DFT-r2SCAN gives recoil-free γ-ray resonance absorption by iridium-193 in ZnPtIr2Mg2Y3 (Amm2, No. 38) an iridium isomer shift referenced to metallic iridium of 2.14 mm/s. DFT-r2SCAN predicts that recoil-free γ-ray resonance absorption by iridium-193 in Ir4Cu3O12 (Im-3, No. 204) has an iridium isomer shift referenced to metallic iridium of -0.87 mm/s. DFT-r2SCAN gives recoil-free γ-ray resonance absorption by iridium-193 in IrLaPF (P4/nmm, No. 129) an iridium isomer shift referenced to metallic iridium of -0.47 mm/s. DFT-r2SCAN predicts that recoil-free γ-ray resonance absorption by iridium-193 in IrW2B2 (Immm, No. 71) has an iridium isomer shift referenced to metallic iridium of 0.49 mm/s. DFT-r2SCAN gives recoil-free γ-ray resonance absorption by iridium-193 in Al3Ir2La2 (C2/m, No. 12) an iridium isomer shift referenced to metallic iridium of 1.11 mm/s. DFT-r2SCAN gives recoil-free γ-ray resonance absorption by iridium-193 in Cu3IrZr4 (R-3m, No. 166) an iridium isomer shift referenced to metallic iridium of 2.49 mm/s. DFT-r2SCAN predicts that recoil-free γ-ray resonance absorption by iridium-193 in Ir3CeSi2 (P6/mmm, No. 191) has an iridium isomer shift referenced to metallic iridium of -0.05 mm/s. DFT-r2SCAN gives recoil-free γ-ray resonance absorption by iridium-193 in AuIr2La5 (I4/mcm, No. 140) an iridium isomer shift referenced to metallic iridium of 2.62 mm/s. DFT-r2SCAN gives recoil-free γ-ray resonance absorption by iridium-193 in IrFeNiO6 (P-31c, No. 163) an iridium isomer shift referenced to metallic iridium of 0.81 mm/s. DFT-r2SCAN gives recoil-free γ-ray resonance absorption by iridium-193 in Ba7IrB6O18 (R-3, No. 148) an iridium isomer shift referenced to metallic iridium of -1.42 mm/s. DFT-r2SCAN gives recoil-free γ-ray resonance absorption by iridium-193 in AlIrCoCr (F-43m, No. 216) an iridium isomer shift referenced to metallic iridium of 1.09 mm/s and a nuclear quadrupole splitting of Ir of 0.00 mm/s. DFT-r2SCAN gives recoil-free γ-ray resonance absorption by iridium-193 in Ir4Ni (I4/m, No. 87) an iridium isomer shift referenced to metallic iridium of 0.30 mm/s. DFT-r2SCAN gives the 193Ir Mössbauer spectrum of Ti4NiIr (P4/mmm) an iridium isomer shift referenced to metallic iridium of 1.43 mm/s. DFT-r2SCAN predicts that the 193Ir Mössbauer spectrum of CaMg3Ir (P21/m) has an iridium isomer shift referenced to metallic iridium of 0.86 mm/s. DFT-r2SCAN predicts that recoil-free γ-ray resonance absorption by iridium-193 in PtIrLaGe2 (P4/nmm, No. 129) has an iridium isomer shift referenced to metallic iridium of -0.58 mm/s.